First-principles data

| formula | symmetry | system | functional | result |
|---|---|---|---|---|
| B₄CO₄ | - | (110) film, about 12 Å thick (on the ordered crystal's own axes), with S for the outermost O | r²SCAN | valence band maximum below the vacuum level 6.40 eV |
| tetragonal In₄SnTe₃ | I4/mcm, #140 | - | r²SCAN+rVV10 | ε2^inter(0.5 eV) 10; ε2^inter(0.75 eV) 25; ε2^inter(1 eV) 26; ε2^inter(1.25 eV) 31; ε2^inter(1.5 eV) 44; ε2^inter(2 eV) 46 |
| orthorhombic Cu₂LaNi | Cmcm, #63 | - | r²SCAN | R(450 nm) 48 %; R(550 nm) 53 %; R(633 nm) 53 %; R(650 nm) 54 % |
| trigonal Ge₃Se₂Te | P3m1, #156 | - | r²SCAN+rVV10 | average Ge Bader charge 0.59 e; average Te Bader charge -0.41 e; average Se Bader charge -0.68 e |